DFT (r2SCAN) run on SrPtRuO6 (space group P312) (remark: without LO-TO splitting) finished: highest phonon wavenumber at q = 0 (without LO–TO splitting) = 666 cm⁻¹
DFT (r2SCAN) run on Ba3Sr4O7 (space group Immm) (remark: without LO-TO splitting) finished: highest phonon wavenumber at q = 0 (without LO–TO splitting) = 441 cm⁻¹
HSE06+D3 run on SiH8 (space group I-4m2), at 2 GPa (remark: without LO-TO splitting) finished: highest phonon wavenumber at q = 0 (without LO–TO splitting) = 4342 cm⁻¹
r²SCAN+rVV10 run on GaSe2 (space group P-1) (remark: without LO-TO splitting) finished: highest phonon wavenumber at q = 0 (without LO–TO splitting) = 316 cm⁻¹
DFT (PBEsol) run on PbZnSSe (space group P3m1) (remark: without LO-TO splitting) finished: highest phonon wavenumber at q = 0 (without LO–TO splitting) = 318 cm⁻¹
DFT (PBEsol) run on VFe2 (space group I4/mmm) (remark: doubtful; without LO-TO splitting) finished: highest phonon wavenumber at q = 0 (without LO–TO splitting) = 292 cm⁻¹
r²SCAN+rVV10 run on YMnInSe3 (space group P21/m) (remark: without LO-TO splitting) finished: highest phonon wavenumber at q = 0 (without LO–TO splitting) = 249 cm⁻¹
hybrid DFT (HSE06) run on HfTi2Li3 (space group P4/mmm) (remark: without LO-TO splitting) finished: highest phonon wavenumber at q = 0 (without LO–TO splitting) = 425 cm⁻¹
PET-OMat-S (machine-learned potential) run on Pt7Ag (space group Fm-3m) (remark: without LO-TO splitting) finished: highest phonon wavenumber at q = 0 (without LO–TO splitting) = 205 cm⁻¹
SevenNet-0 (machine-learned potential) run on V3TaN (space group Pm-3m) (remark: without LO-TO splitting) finished: highest phonon wavenumber at q = 0 (without LO–TO splitting) = 517 cm⁻¹
DFT (r2SCAN) run on HfSeH2 (space group Pmn21), +2% uniaxial strain along [100] (remark: without LO-TO splitting) finished: highest phonon wavenumber at q = 0 (without LO–TO splitting) = 1368 cm⁻¹
DFT (r2SCAN) run on YSc3Al4Si4 (space group Cm) (remark: without LO-TO splitting) finished: highest phonon wavenumber at q = 0 (without LO–TO splitting) = 388 cm⁻¹
DFT (PBEsol) run on HgZnSe2 (space group I-42d) (remark: without LO-TO splitting) finished: highest phonon wavenumber at q = 0 (without LO–TO splitting) = 218 cm⁻¹
DFT (PBEsol) run on ZnIn4N4S (space group R3m), -1% equibiaxial strain in (0001) (remark: without LO-TO splitting) finished: highest phonon wavenumber at q = 0 (without LO–TO splitting) = 597 cm⁻¹
r²SCAN+rVV10 run on C6H4Cl2CuN2S (space group P21/m) (remark: without LO-TO splitting) finished: highest phonon wavenumber at q = 0 (without LO–TO splitting) = 3233 cm⁻¹
DFT (PBEsol) run on Ga4Se3S5 (space group P1) (remark: without LO-TO splitting) finished: highest phonon wavenumber at q = 0 (without LO–TO splitting) = 381 cm⁻¹